lithium hexafluorogermanate (Li₂GeF₆) in P4₂/mnm, mobile electrons by HSE06 + SOC => peak τ-scaled power factor σS²/τ at 600 K 10 ×10¹⁰ W/(m K² s), peak τ-scaled power factor σS²/τ at 900 K 17 ×10¹⁰ W/(m K² s)
SrPdAs2 in Cmcm by r2SCAN => C44 22.0 GPa, C55 17.7 GPa, C66 37.5 GPa
Ca₄MnO₅ in C2/m by r2SCAN+U => net magnetization 0.00 μB per atom
RbCuCl2 in R-3m by r2SCAN+rVV10 (remark: elastically unstable) => mass density 2.35 g/cm^3
Sc2ZrTiCu8 in I4/mmm, on the lattice of Sc2ZrTiAg8 by HSE06 => theoretical energy band gap 0.00 eV
YNiSb in F-43m, interstitial H, in the growth that favours it most by r2SCAN with HSE06 band edges (remark: further charges may be stable) => defect formation energy ΔHD,q (q = +1, EF = EV) 1.23 eV, defect formation energy ΔHD,q (q = -1, EF = EV) 1.98 eV
TiSn₃S₃Se₅ in Pm, nanosheet, 2L by rVV10 (remark: doubtful) => surface electron affinity (EA) 6.06 eV
CuHgTeBr in Pmma by HSE06+D3 => net magnetization 0.00 μB per atom
a-Te-S-As-Ge (22 at.% S, 20 at.% As and 10 at.% Ge, balance Te) by r2SCAN with HSE06's shift (remark: a learned potential made the glass; this method failed a lab check: Tauc gap, between like materials) => theoretical Tauc gap 0.843 eV
InRuO4 in P21/c by r2SCAN and HSE06 => vibrational frequency with the highest IR intensity 439 cm^-1, intensity of the strongest IR band 2260 km/mol, infrared intensity sum 10958 km/mol, maximum polar-mode LO frequency ωLO 779 cm^-1
Ca₃Ag₈Au in R3m by r2SCAN => volume per atom 20.9 Å³/atom
Tl3Y3PaS8 in R-3m by r2SCAN+rVV10 => average electron effective mass 1.90 m₀
Mg₂Al₂Se₅ in P3̄m1 by r2SCAN+rVV10 => lattice vibrational free energy at 50 K 36 meV atom⁻¹, lattice vibrational free energy at 100 K 32 meV atom⁻¹, lattice vibrational free energy at 200 K 15 meV atom⁻¹, lattice vibrational free energy at 298 K -12 meV atom⁻¹, lattice vibrational free energy at 600 K -139 meV atom⁻¹, lattice vibrational free energy at 1000 K -366 meV atom⁻¹
La₃AuGeSe₇ in P6₃, temp. 300 K by r2SCAN+rVV10 => lattice thermal conductivity (κl) along [100] 1.3 W/mK, κ_lat (b axis) 1.3 W/mK, LTC along the c-axis 1.9 W/mK
KPd2Pb2 in C2/m by r2SCAN => width of the hyperbolic energy window 0.00 eV, C* value in CIELAB colour space 2, L* value 76, CIELAB a* 2, b* value -1, lowest plasma energy ħω_p over all polarisations 3.41 eV
BaHOBr in P6₃mc by PBEsol => GH 9.04 GPa, polycrystalline Young's modulus (Hill) 24.73 GPa, single-crystal elastic constant C11 51.95 GPa, single-crystal elastic constant C12 26.11 GPa, single-crystal elastic constant C13 16.95 GPa